Calculated properties

Crystal & Symmetry & Theory & Result \\
\hline
NaSbTe2 & P4/mmm & DFT-r2SCAN & unit cell volume 120.6 Å³; number of atoms in the cell 4; volume per atom 30.14 Å³ \\
K$_{2}$Be$_{2}$AsSb & No. 187 & PBE+D3(BJ) & conventional cell volume 146.2 Å³; number of atoms in the cell 6 \\
Sr$_{2}$AlRhO$_{6}$ & No. 225 & DFT-r2SCAN & cell volume 454.4 Å³; number of atoms in the cell 40 \\
YAlO3 & R-3c & DFT-r2SCAN & unit cell volume (hexagonal axes) 302.6 Å³; number of formula units Z 6; volume per atom 10.09 Å³ \\
CsRbPb$_{2}$Br$_{6}$ & No. 31 & DFT-r2SCAN & unit-cell volume (20 atoms) 745.0 Å³ \\
magnesium metastannate (MgSnO$_{3}$) & No. 99 & DFT (LDA) & cell volume 67.11 Å³; number of atoms in the cell 5; volume per atom 13.42 Å³ \\
rock-salt CsF & Fm-3m & LAK & cell volume V (Z = 4) 216.5 Å³ \\
Ti$_{2}$Ni$_{9}$Ir & No. 12 & DFT-r2SCAN & cell volume 275.0 Å³; number of formula units Z 2 \\